At the r²SCAN level, KPd2S3 [#166] shows an electron DOS effective mass of 1.1 mₑ, a conduction-band effective DOS at 300 K of 3e+19 per cm³, an energy of the next conduction band above the lowest one of 0.40 eV, a valence-band hole effective mass of 2.6 mₑ, a valence-band density-of-states effective mass of 9.1 mₑ and a hole effective density of states (Nv) at 300 K of 6.9e+20 per cm³.
According to optB86b-vdW, AlIn2GaTe2SeS [#8] has a hole conductivity effective mass (directional harmonic mean) of 0.419 mₑ.
At the MACE-MPA-0 (machine-learned potential) level, BaIn2 [#74] (biaxially strained by +0.75% in the (001) plane) (remark: without LO-TO splitting) shows a highest-frequency Γ mode without LO–TO splitting of 128 1/cm.
According to r²SCAN+U, CsU(AsO4)2 [#164] has a maximum spin moment within an atomic sphere of 0.89 μB.